DFT results

Q: What does r²SCAN+U+rVV10 give for the (001) face of MnSO₃·3H₂O [No. 14] (a half-occupied layer of H termination above a half-occupied layer of H and O)?
A: The bulk CBM minus lowest unoccupied surface-state energy is 0.55 eV and the half the trace of the surface stress tensor (tensile positive) is 0.7 N/m.

Task: estimate the r²SCAN result for the (21-30) face of 2H-AlP (AlP termination above AlP).
Answer: bulk CBM minus lowest unoccupied surface-state energy 0.10 eV and half the trace of the surface stress tensor (tensile positive) 0.5 N/m

Q: What does r²SCAN give for the (0001) face of AgBiS₂ [No. 166] (a half-occupied layer of Ag termination above S)?
A: The bulk CBM minus lowest unoccupied surface-state energy is 0.10 eV and the half the trace of the surface stress tensor (tensile positive) is -0.7 N/m.